compound  symmetry  case  method  remark  result
ZnBeSe$_2$(010) surface  Pmc2$_1$, orthorhombic  outermost layer Se, subsurface Be, from the bulk band edges  DFT-r2SCAN  -  surface ionization energy 6.02 eV
Cu$_2$TeI$_5$Br  P1, triclinic  -  rVV10  doubtful  hole mass (harmonic mean over directions) 0.524 m_e
post-aragonite barium carbonate  -  at 300 K  DFT-r2SCAN  -  frequency below which heat is carried in 100 nm grains (50%) 65 cm-1; frequency below which heat is carried in 100 nm grains (90%) 202 cm-1
Ba$_2$Ta$_2$O$_7$  C2/m, monoclinic  electrons as charge carriers  HSE06 + SOC  -  highest power factor over relaxation time (300 K) 3.0 ×10¹⁰ W/(m K² s); highest power factor over relaxation time (600 K) 8.3 ×10¹⁰ W/(m K² s); highest power factor over relaxation time (900 K) 14 ×10¹⁰ W/(m K² s)